Formula, Space group, Functional, Remark, Enthalpy of formation [eV atom⁻¹]
Mn6LuSe8, Fm-3m, r2SCAN, not the ground state, -0.75
Pt9NbZr2, P4/mmm, r2SCAN, -, -0.91
Al4OsTb2Si2, I4/mmm, r2SCAN, -, -0.66
CuReO4, Cmcm, r2SCAN+U, -, -1.53
CdCu2BaF8, I422, r2SCAN+U, -, -2.60
In4PtBa, Pmma, r2SCAN, -, -0.58
V8ZnMg3O16, C2, r2SCAN+U, -, -2.61
AlInMn, Pmmm, LDA, doubtful: it includes the strain energy of another functional's geometry, 0.04
Co9MnV2, P4/mmm, r2SCAN, -, -0.01
Ga2Cu2MgSr, P-3m1, HSE06, -, -0.30
RuPbSrBaO6, F-43m, MACE-MPA-0 (machine-learned potential), not the ground state, -1.82
Co3OF5, Amm2, r2SCAN+U, -, -2.10